Computed values

Formula & Symmetry & Functional & Remark & Result \\
\hline
Cs4Sr4AsPBi2 & I4mm & HSEsol & - & cell volume 1044 Å³; number of formula units Z 2; volume per atom 43.51 Å³ \\
YNi3P2 & C2/m & r²SCAN & - & cell volume (Z = 4) 323.0 Å³ \\
Li5Hg2As3Se12 & Pc & r²SCAN & - & cell volume 1118 Å³; number of atoms in the cell 44 \\
AlW4Mo5 & P4/mmm & EAM (force field) & - & cell volume (Z = 1) 159.9 Å³; volume per atom 15.99 Å³ \\
TiW$_2$C$_2$ & Immm, #71 & HSE12s+SOC & - & cell volume (Z = 2) 115.2 Å³ \\
FeCl$_3$ & Pnnm, #58 & r2SCAN+rVV10 & - & cell volume 339.8 Å³; number of formula units Z 4 \\
spinel Y$_2$CdTe$_4$ & Fd$\bar{3}$m, #227 & r²SCAN & - & cell volume 1998 Å³; number of atoms in the cell 56; volume per atom 35.68 Å³ \\
LaZn & Pm$\bar{3}$m, #221 & GGA-PBEsol & - & cell volume (2 atoms) 50.16 Å³ \\
SnS2 & P42/nmc & HSE06+D3(BJ) & - & cell volume (6 atoms) 148.7 Å³ \\
Pt$_5$P$_2$ & C2/c, #15 & PET-OMAD-S (machine-learned potential) & - & cell volume 424.5 Å³; number of formula units Z 4 \\
Ag$_2$CdSiSe$_2$Te$_2$ & C2, #5 & MACE-MPA-0 (machine-learned potential) & - & cell volume 472.3 Å³; number of atoms in the cell 16 \\
ScSeCl & Pmmn & r2SCAN+rVV10 & - & cell volume (6 atoms) 148.0 Å³; volume per atom 24.67 Å³ \\
CdZnS$_2$ & R3m, #160 & PET-OMat-S (machine-learned potential) & - & cell volume (hexagonal axes) 277.2 Å³; number of formula units Z 3 \\
InSc$_3$N$_2$As$_2$ & P3m1, #156 & r2SCAN-L & - & cell volume 164.5 Å³; number of formula units Z 1; volume per atom 20.56 Å³ \\
Tb$_2$O$_3$ & P6$_3$22, #182 & r²SCAN & - & cell volume 155.1 Å³; number of formula units Z 2 \\
TiW & Cmmm, #65 & GGA-PBE & - & cell volume 64.59 Å³; number of atoms in the cell 4; volume per atom 16.15 Å³ \\
Ti3C2Ga & P63/mmc & r²SCAN & - & cell volume (12 atoms) 149.8 Å³ \\
Ta$_3$Os$_3$SiB$_2$ & P$\bar{6}$2m, #189 & r²SCAN & - & cell volume 119.8 Å³; number of atoms in the cell 9 \\
Mg4Cu3Sb4 & P-43m & r²SCAN & - & cell volume (Z = 1) 229.7 Å³; volume per atom 20.88 Å³ \\
CaNbVO$_6$ & P1, #1 & r²SCAN & - & cell volume (9 atoms) 117.0 Å³; volume per atom 13.00 Å³ \\
TiPt2Se4Te2 & C2/m & PET-OMat-S (machine-learned potential) & doubtful: it relaxed to a cell whose proportions differ from the given one's by over 8% & cell volume (18 atoms) 518.9 Å³; volume per atom 28.83 Å³ \\
RbAg$_2$SbS$_4$ & P3$_2$21, #154 & AM05 & - & cell volume 635.0 Å³; number of formula units Z 3; volume per atom 26.46 Å³ \\
LiAl$_2$ & Fm$\bar{3}$m, #225 & GGA-PBEsol & - & cell volume (Z = 4) 210.6 Å³ \\
TaSe$_4$ & P4/mcc, #124 & GGA-PBEsol & - & cell volume (Z = 2) 220.4 Å³ \\